* Ti2TaPtN [P4/mmm]: r²SCAN log moment slope with log volume 2.62, hydrostatic bulk modulus 234 GPa
* BaLaB12 [P4/mmm]: r²SCAN permittivity at 633 nm (ε1) 6.3, permittivity at 633 nm (ε2) 0.83
* orthorhombic Mn₃Ir [Cmcm], (111) face: r²SCAN surface energy 2.01 J/m2
* BaMn2C2 [I4/mmm]: PBEsol formation energy -0.12 eV/atom